Ni2Cu3 in Immm / MACE-MPA-0 (machine-learned potential) / conventional cell volume (Z = 2) 115.2 Å³
C$_{16}$H$_{16}$CdO$_{10}$S in C2 / r2SCAN+rVV10 / cell volume 840.4 Å³ / number of formula units Z 2
In$_{3}$GaN$_{4}$ in R-3m / PET-MAD-S 1.6 (machine-learned potential) / unit cell volume (hexagonal axes) 283.0 Å³ / number of formula units Z 3
Pb$_{4}$Al$_{2}$TaNbO$_{12}$ in I4/mmm / DFT-PBE / volume of the unit cell 502.0 Å³ / number of formula units Z 2
ThSiTe in I4/mmm / r2SCAN+rVV10 / conventional cell volume 318.7 Å³ / number of formula units Z 4
BaPdSi3 in I4mm / MACE-MPA-0 (machine-learned potential) / conventional cell volume (Z = 2) 202.3 Å³
Ta$_{5}$W in P2/m / HSEsol+SOC / cell volume V 103.8 Å³ / number of atoms in the cell 6
B1 calcium telluride / revPBE+D3(BJ) / volume of the conventional unit cell 243.8 Å³ / number of atoms in the cell 8 / volume per atom 30.48 Å³
Ta$_{7}$C in C2/m / DFT-r2SCAN / cell volume 530.6 Å³ / number of atoms in the cell 32
Sc$_{4}$ZrN$_{4}$ in C2/m / DFT-r2SCAN / unit-cell volume (54 atoms) 698.8 Å³ / volume per atom 12.94 Å³
TaTi2C2Si in P3m1 / DFT-r2SCAN / unit-cell volume 147.6 Å³ / number of formula units Z 2
pyrite-type SnO2 in Pa-3 / PET-OMat-S (machine-learned potential) / unit cell volume (12 atoms) 138.6 Å³
orthorhombic PrVO$_{3}$ / r2SCAN+U / volume of the conventional unit cell 241.0 Å³ / number of atoms in the cell 20
CaCuTeF in P4/nmm / DFT-PBEsol / unit cell volume 146.2 Å³ / number of atoms in the cell 8 / volume per atom 18.28 Å³
Mn$_{7}$Si$_{2}$B$_{6}$ in Cmmm / DFT-r2SCAN / unit cell volume 801.0 Å³ / number of formula units Z 6
YFe11Si in P4/nmm / DFT-PBEsol / volume of the conventional unit cell 319.5 Å³ / number of atoms in the cell 26
K$_{2}$H$_{2}$I$_{3}$Br in P3m1 / DFT-r2SCAN / cell volume (Z = 1) 348.1 Å³
CsNaTiSe$_{3}$ in Cmcm / r2SCAN+rVV10 / volume of the conventional unit cell (24 atoms) 714.5 Å³ / volume per atom 29.77 Å³
GeSi7 in R3 / DFT-PBEsol / volume of the unit cell (hexagonal axes) 438.2 Å³ / number of atoms in the cell 24
Ni$_{12}$In$_{2}$AlTe$_{2}$ in I4mm / DFT-PBEsol / unit cell volume (34 atoms) 452.2 Å³
TaNbP$_{4}$ in P1 / DFT-PBEsol / unit-cell volume (6 atoms) 93.53 Å³
vacancy-ordered double perovskite Cs2TeCl6 in Fm-3m / DFT-PBEsol / volume of the unit cell 1133 Å³ / number of formula units Z 4 / volume per atom 31.48 Å³
RuCuAl2 in Imm2 / MACE-MPA-0 (machine-learned potential) / unit cell volume 109.4 Å³ / number of formula units Z 2 / volume per atom 13.67 Å³
La$_{3}$LuO$_{6}$ in P3m1 / PET-OMat-S (machine-learned potential) / unit cell volume 156.3 Å³ / number of formula units Z 1 / volume per atom 15.63 Å³